compound	space group	theory	result
orthorhombic ordered Ba$_{0.5}$Sr$_{0.5}$Ga	Amm2, no. 38	DFT (r2SCAN)	unit cell volume (8 atoms) 269.5 Å³; volume per atom 33.69 Å³
monoclinic Ba$_{2}$GeO$_{2}$S$_{2}$	P2$_{1}$/m, no. 11	DFT (r2SCAN)	unit cell volume 315.0 Å³; number of atoms in the cell 14